Calculated properties

BaRuIn$_{2}$Ga (P4/mmm) was studied in r2SCAN, where its field gradient Vzz (Ga) equals -19.9 ×10²¹ V/m², its field gradient's asymmetry (Ga) equals 0.00, its quadrupole coupling size (Ga) equals 82.3 MHz and its highest NQR line (Ga) equals 41.2 MHz.